We ran r2SCAN on PdGa2 (space group Fm-3m) and found that its cell volume V is 207.5 Å³ and its number of atoms in the cell is 12.